Simulation summary

Sn2Co3Sb (space group P4/mmm, #123) / PBEsol+DMFT / Sommerfeld constant 29.964 mJ/(mol K²)
a-Si71H29 (mass density 2.056 g cm⁻³) / r²SCAN+rVV10 (remark: a learned potential made the glass) / phonon contribution to the entropy at room temperature 1.98 k_B per atom / zero-point vibrational energy (ZPVE) 102 meV/atom